First-principles data

crystal & space group & method & volume [Å3/atom] \\
\hline
monoclinic Ca$_{4}$Au$_{5}$Zn$_{2}$ & P2/m & DFT (r2SCAN) & 22.8 \\
monoclinic PtZn$_{5}$ & C2/m & DFT (r2SCAN) & 14.0 \\